At the r²SCAN level, vanadium(IV) oxide in P2_1/c shows a total magnetic moment of 1.00 μB/formula unit.
At the r²SCAN level, Li3Ni2GaGe2 in R3m shows a net moment per formula unit of 0.00 μB.
According to r²SCAN, TaCuGa2 in P4/mmm has a total spin moment of 0.00 μB/formula unit.
At the r2SCAN+rVV10 level, barium metaborate in C2/c shows a magnetic moment per formula unit of 0.00 μB.